First-principles data

DFT (r2SCAN) predicts that In2NiCa [No. 63] has a conventional cell volume of 341.0 Å³ and a number of formula units Z of 4.
DFT-PBEsol gives full-Heusler InNi2Zr a conventional cell volume (Z = 4) of 242.0 Å³.
WC predicts that PbGe3 [No. 115] has a conventional cell volume of 108.1 Å³ and a number of formula units Z of 1.
DFT (r2SCAN) gives chalcopyrite GaAgSe2 a conventional cell volume (16 atoms) of 397.7 Å³.
DFT (r2SCAN) predicts that Ir2YK3O9 [No. 187] has a conventional cell volume of 220.1 Å³, a number of formula units Z of 1 and a volume per atom of 14.67 Å³.
DFT-PBEsol predicts that ZrSr6O8 [No. 225] has a conventional cell volume (60 atoms) of 1022 Å³ and a volume per atom of 17.03 Å³.
r2SCAN+rVV10 predicts that HgAuAgP2 [No. 63] has a conventional cell volume (20 atoms) of 420.6 Å³.
SevenNet-l3i5 (machine-learned potential) predicts that NiFe3Co4 [No. 115] has a conventional cell volume (8 atoms) of 86.90 Å³.
r2SCAN+rVV10 gives Rb2Mg7Te8 [P-4m2] a conventional cell volume (17 atoms) of 586.2 Å³.
DFT (r2SCAN) gives Co5Cr [No. 1] (remark: doubtful) a conventional cell volume of 65.31 Å³ and a number of atoms in the cell of 6.
DFT-PBEsol predicts that Heusler AlAu2Sc has a conventional cell volume (16 atoms) of 275.7 Å³ and a volume per atom of 17.23 Å³.
DFT-PBEsol gives NiAg2Cu2Ir2 [Cm] a conventional cell volume of 189.5 Å³, a number of formula units Z of 2 and a volume per atom of 13.53 Å³.
hybrid DFT (HSE06) gives Li2CsSb [No. 38] a conventional cell volume of 262.5 Å³ and a number of formula units Z of 2.
r2SCANh predicts that Sr16ZrGe15O48 [Fm-3m] has a conventional cell volume (Z = 4) of 3546 Å³.
r2SCAN+rVV10 predicts that Li2B2Se5 [No. 63] has a conventional cell volume of 814.7 Å³ and a number of atoms in the cell of 36.
PET-MAD-S 1.6 (machine-learned potential) gives AlInSe3 [No. 9] a conventional cell volume of 554.1 Å³ and a number of formula units Z of 4.
r2SCAN+rVV10 gives HfLiKCl6 [No. 163] a conventional cell volume of 488.5 Å³ and a number of formula units Z of 2.
RPBE gives CrF3 [No. 167] a conventional cell volume (hexagonal axes, Z = 6) of 321.1 Å³.
hybrid DFT (HSE06) predicts that ZnTiSc2C [No. 123] has a conventional cell volume (5 atoms) of 83.63 Å³.
r2SCAN+U gives Mo2HfO5 [No. 63] a conventional cell volume (Z = 4) of 436.5 Å³ and a volume per atom of 13.64 Å³.
DFT (r2SCAN) gives Hf3NiP2 [Pnma] a conventional cell volume (24 atoms) of 387.8 Å³.
r2SCANh gives orthoferrite FeTbO3 a conventional cell volume of 224.4 Å³, a number of formula units Z of 4 and a volume per atom of 11.22 Å³.
SevenNet-l3i5 (machine-learned potential) predicts that AgK5S3 [No. 189] has a conventional cell volume of 309.1 Å³, a number of atoms in the cell of 9 and a volume per atom of 34.35 Å³.
rev-vdW-DF2 gives SnTiSe4 [No. 12] a conventional cell volume (12 atoms) of 296.7 Å³ and a volume per atom of 24.72 Å³.